Compound & Symmetry & Case & Theory & Remark & Effective mass of electrons [m_0] \\
\hline
C$_{12}$H$_{11}$N$_{3}$OS & #2 & - & r2SCAN+rVV10 & - & 5.80 \\
LaN$_{3}$Ta & #14 & - & r2SCAN & - & 0.90 \\
C$_{6}$H$_{8}$CdN$_{10}$O$_{2}$ & #43 & - & r2SCAN+rVV10 & - & 11.00 \\
Br$_{5}$HK$_{6}$ & #12 & - & r2SCAN+rVV10 & - & 1.10 \\
Br$_{6}$Pb$_{6}$S$_{2}$Se & #12 & - & r2SCAN+rVV10 & - & 0.30 \\
CaRb$_{2}$S$_{4}$Th & #10 & - & r2SCAN & - & 0.78 \\
Ba$_{3}$BiBrCaTe$_{2}$ & #71 & - & PBEsol & doubtful & 0.35 \\
lithium niobite (LiNbO$_{2}$) & - & - & r2SCAN, without spin-orbit coupling, over all directions & - & 2.71 \\
Cl$_{6}$InKMg & #163 & - & r2SCAN+rVV10 & - & 1.00 \\
CsRbCa2Bi2 & P4mm & - & vdW-DF3-opt1 & - & 0.15 \\
Hf$_{2}$PtS$_{6}$ & #12 & at 6 GPa & HISS & doubtful & 0.39 \\
AcO$_{6}$RuSn & #163 & - & r2SCAN & - & 3.70 \\
Ga2Al3AsSb4 & Cm & -2% uniaxial strain along [010] & PBEsol & - & 0.06 \\
K$_{2}$B$_{10}$O$_{14}$(OH)$_{4}$·H$_{2}$O & #2 & - & r2SCAN & - & 0.59 \\
ZnPb2I6 & C2/m & - & r2SCAN+rVV10 & - & 0.47 \\
La$_{2}$MnRaS$_{5}$ & #140 & - & r2SCAN+rVV10 & - & 0.60 \\
AtGdTe & #59 & - & r2SCAN+rVV10 & - & 1.60 \\
Ba$_{4}$O$_{19}$Sb$_{6}$ & #197 & - & r2SCAN & - & 0.40 \\
BaN$_{2}$Sn & #122 & - & r2SCAN & - & 0.32 \\
Hg$_{2}$Se$_{7}$Zn$_{5}$ & #119 & - & HSE12s+SOC & - & 0.11 \\
F$_{6}$SnSr & #148 & - & r2SCAN & - & 0.71 \\
AuClF$_{3}$P & #62 & - & r2SCAN+rVV10 & - & 0.90 \\
Pr$_2$O$_2$IBr & P4mm & - & r2SCAN+rVV10 & - & 1.00 \\
Cl$_{4}$FNb & #2 & - & r2SCAN+rVV10 & - & 8.70 \\
K3BiAs6Se12 & P-3 & -1% uniaxial strain along [1-100] & r2SCAN & - & 0.36 \\
Br$_{3}$KYb & #221 & +1.5% biaxial strain in the (111) plane & r2SCAN+SOC & - & 0.38 \\
Ca$_{6}$LiN$_{3}$Na$_{2}$Se$_{3}$ & #12 & - & PBEsol & - & 0.44 \\
CoCs$_{6}$O$_{5}$Zn & #8 & - & r2SCAN+U+rVV10 & - & 0.43 \\
Bi2O2(SO4) & C2/c & - & r2SCAN & - & 0.60 \\
α-cristobalite GeO$_{2}$ & - & - & HSE06 & - & 0.45 \\
Hg$_{2}$P$_{4}$SiSn & #82 & - & r2SCAN+SOC & - & 0.07 \\
C$_{10}$H$_{6}$Se$_{2}$ & #2 & at 0.5 GPa & rVV10 & - & 1.26 \\